First-principles data

r2SCAN+U run on BaNi(SeO4)2 [R-3], at 600 K finished: lattice thermal conductivity = 1.5 W/(m·K), monoisotopic lattice thermal conductivity = 1.5 W/(m·K), phonon thermal conductivity for a grain size of 100 nm = 1.3 W/(m·K), phonon thermal diffusivity D_ph = 0.53 mm²/s, ρc_v = 2.77 MJ/(m³ K), C_v-weighted anharmonic phonon linewidth as % of frequency = 5.1
DFT (r2SCAN) run on 10H-SiC [P3m1], at 600 K finished: lattice thermal conductivity = 130 W/(m·K), monoisotopic lattice thermal conductivity = 130 W/(m·K), phonon thermal conductivity for a grain size of 100 nm = 58 W/(m·K), phonon thermal diffusivity D_ph = 38 mm²/s, ρc_v = 3.33 MJ/(m³ K), C_v-weighted anharmonic phonon linewidth as % of frequency = 0.37
r2SCAN+rVV10 run on GaAlSbAs [R3m], at 300 K finished: lattice thermal conductivity = 28 W/(m·K), monoisotopic lattice thermal conductivity = 29 W/(m·K), phonon thermal conductivity for a grain size of 100 nm = 11 W/(m·K), phonon thermal diffusivity D_ph = 19 mm²/s, ρc_v = 1.47 MJ/(m³ K), C_v-weighted anharmonic phonon linewidth as % of frequency = 0.41
DFT (r2SCAN) run on Cr2NiB2 [Immm], at 300 K finished: lattice thermal conductivity = 31 W/(m·K), monoisotopic lattice thermal conductivity = 33 W/(m·K), phonon thermal conductivity for a grain size of 100 nm = 18 W/(m·K), phonon thermal diffusivity D_ph = 9.0 mm²/s, ρc_v = 3.42 MJ/(m³ K), C_v-weighted anharmonic phonon linewidth as % of frequency = 0.60
DFT (r2SCAN) run on Ba2CuGaS4 [P21/m], at 300 K finished: lattice thermal conductivity = 0.81 W/(m·K), monoisotopic lattice thermal conductivity = 0.81 W/(m·K), phonon thermal conductivity for a grain size of 100 nm = 0.68 W/(m·K), phonon thermal diffusivity D_ph = 0.51 mm²/s, ρc_v = 1.59 MJ/(m³ K), C_v-weighted anharmonic phonon linewidth as % of frequency = 6.9
r2SCAN+rVV10 run on copper(I) tetrathiomolybdate [P4̄2m], at 300 K finished: lattice thermal conductivity (κ_l) along [100] = 10 W/(m·K), b-axis lattice thermal conductivity = 10 W/(m·K), c-axis phonon thermal conductivity k_ph = 1.7 W/(m·K)
DFT (r2SCAN) run on K₃Tb(PO₄)₂ [P2₁/m], at 300 K finished: lattice thermal conductivity = 1.3 W/(m·K), monoisotopic lattice thermal conductivity = 1.3 W/(m·K), phonon thermal conductivity for a grain size of 100 nm = 1.2 W/(m·K), phonon thermal diffusivity D_ph = 0.61 mm²/s, ρc_v = 2.16 MJ/(m³ K)
r2SCAN+U run on CoTe₆O₁₃ [P1̄], at 300 K finished: lattice thermal conductivity = 1.6 W/(m·K), monoisotopic lattice thermal conductivity = 1.6 W/(m·K), phonon thermal conductivity for a grain size of 100 nm = 1.3 W/(m·K), phonon thermal diffusivity D_ph = 0.68 mm²/s, ρc_v = 2.29 MJ/(m³ K), C_v-weighted anharmonic phonon linewidth as % of frequency = 3.7
r2SCAN+U run on Cu₂NiSnO₄ [P2/m], at 300 K finished: lattice thermal conductivity = 23 W/(m·K), monoisotopic lattice thermal conductivity = 23 W/(m·K), phonon thermal conductivity for a grain size of 100 nm = 9.8 W/(m·K), phonon thermal diffusivity D_ph = 8.5 mm²/s, ρc_v = 2.67 MJ/(m³ K), C_v-weighted anharmonic phonon linewidth as % of frequency = 1.2
DFT (r2SCAN) run on Sr₂Fe₃O₃S₂ [Pbam], at 300 K finished: lattice thermal conductivity (κ_l) along [100] = 1.3 W/(m·K), b-axis lattice thermal conductivity = 1.2 W/(m·K), c-axis phonon thermal conductivity k_ph = 2.2 W/(m·K)
DFT (r2SCAN) run on PdAs2O6 [P-31m], at 600 K finished: lattice thermal conductivity (κ_l) along [100] = 11 W/(m·K), b-axis lattice thermal conductivity = 11 W/(m·K), c-axis phonon thermal conductivity k_ph = 6.1 W/(m·K)
DFT (r2SCAN) run on YNbN₂ [P6₃/mmc], at 300 K finished: lattice thermal conductivity = 84 W/(m·K), monoisotopic lattice thermal conductivity = 84 W/(m·K), phonon thermal conductivity for a grain size of 100 nm = 34 W/(m·K), phonon thermal diffusivity D_ph = 33 mm²/s, ρc_v = 2.58 MJ/(m³ K), C_v-weighted anharmonic phonon linewidth as % of frequency = 0.29
DFT (r2SCAN) run on Ag₂TiI₆O₁₈ [R3̄], at 300 K finished: lattice thermal conductivity = 1.1 W/(m·K), monoisotopic lattice thermal conductivity = 1.1 W/(m·K), phonon thermal conductivity for a grain size of 100 nm = 1.0 W/(m·K), phonon thermal diffusivity D_ph = 0.49 mm²/s, ρc_v = 2.25 MJ/(m³ K), C_v-weighted anharmonic phonon linewidth as % of frequency = 5.9
r2SCAN+rVV10 run on RbLuSe2 [R-3m], at 300 K finished: lattice thermal conductivity = 3.4 W/(m·K), monoisotopic lattice thermal conductivity = 3.5 W/(m·K), phonon thermal conductivity for a grain size of 100 nm = 2.6 W/(m·K), phonon thermal diffusivity D_ph = 2.5 mm²/s, ρc_v = 1.39 MJ/(m³ K), C_v-weighted anharmonic phonon linewidth as % of frequency = 1.2
DFT (r2SCAN) run on Ga₃O₃(AsO₄) [R3m], at 300 K finished: lattice thermal conductivity (κ_l) along [100] = 4.8 W/(m·K), b-axis lattice thermal conductivity = 4.8 W/(m·K), c-axis phonon thermal conductivity k_ph = 5.1 W/(m·K)
DFT (r2SCAN) run on ScSbO₄ [Cmmm], at 600 K finished: lattice thermal conductivity (κ_l) along [100] = 14 W/(m·K), b-axis lattice thermal conductivity = 9.2 W/(m·K), c-axis phonon thermal conductivity k_ph = 23 W/(m·K)
r2SCAN+U run on Y₂Ni₂O₇ [Fd3̄m], at 600 K finished: lattice thermal conductivity = 5.0 W/(m·K), monoisotopic lattice thermal conductivity = 5.0 W/(m·K), phonon thermal conductivity for a grain size of 100 nm = 3.7 W/(m·K), phonon thermal diffusivity D_ph = 1.4 mm²/s, ρc_v = 3.55 MJ/(m³ K), C_v-weighted anharmonic phonon linewidth as % of frequency = 3.2
DFT (r2SCAN) run on Mg₂ZnF₆ [P3̄m1], at 300 K finished: lattice thermal conductivity (κ_l) along [100] = 4.3 W/(m·K), b-axis lattice thermal conductivity = 4.3 W/(m·K), c-axis phonon thermal conductivity k_ph = 3.5 W/(m·K)
DFT (r2SCAN) run on InB₅O₈(OH)₂ [C2], at 300 K finished: lattice thermal conductivity = 15 W/(m·K), monoisotopic lattice thermal conductivity = 16 W/(m·K), phonon thermal conductivity for a grain size of 100 nm = 8.5 W/(m·K), phonon thermal diffusivity D_ph = 6.4 mm²/s, ρc_v = 2.43 MJ/(m³ K), C_v-weighted anharmonic phonon linewidth as % of frequency = 1.0
r2SCAN+rVV10 run on Sr₂OTe [P4/nmm], at 300 K finished: lattice thermal conductivity (κ_l) along [100] = 5.2 W/(m·K), b-axis lattice thermal conductivity = 5.2 W/(m·K), c-axis phonon thermal conductivity k_ph = 3.4 W/(m·K)
r2SCAN+rVV10 run on Ba₂Ca₂P₂O [I4/mmm], at 300 K finished: lattice thermal conductivity (κ_l) along [100] = 5.3 W/(m·K), b-axis lattice thermal conductivity = 5.3 W/(m·K), c-axis phonon thermal conductivity k_ph = 3.0 W/(m·K)
r2SCAN+rVV10 run on BiSiSe₃ [R3̄], at 600 K finished: lattice thermal conductivity (κ_l) along [100] = 1.7 W/(m·K), b-axis lattice thermal conductivity = 1.7 W/(m·K)
DFT (r2SCAN) run on SbO₂F [C2/c], at 300 K finished: lattice thermal conductivity (κ_l) along [100] = 18 W/(m·K), b-axis lattice thermal conductivity = 17 W/(m·K), c-axis phonon thermal conductivity k_ph = 27 W/(m·K)
r2SCAN+rVV10 run on PtSe₄ [P2₁/c], at 300 K (remark: metallic, and in good metals electrons carry most of the heat; the lattice part leaves out scattering by electrons, so may be too high) finished: lattice thermal conductivity = 5.4 W/(m·K), monoisotopic lattice thermal conductivity = 5.6 W/(m·K), phonon thermal conductivity for a grain size of 100 nm = 3.3 W/(m·K), phonon thermal diffusivity D_ph = 3.1 mm²/s, ρc_v = 1.73 MJ/(m³ K), C_v-weighted anharmonic phonon linewidth as % of frequency = 0.80